Calculated properties

NaCe4N5 (space group C2/m) was studied in DFT (r2SCAN), where its Ce-5d N(E$_F$) per eV per Ce atom equals 0.21, its Ce-4f N(E$_F$) per eV per Ce atom equals 2.05 and its N-2p N(E$_F$) per eV per N atom equals 0.027.